First-principles data

1. InSiTe<sub>3</sub> (R-3, #148): HSE06+D3 total magnetic moment per atom 0.0 μB/atom